Calculated properties

trigonal Mg2MnPd3 [#164] by PBEsol (remark: not the ground state) => volume 15 Å³/atom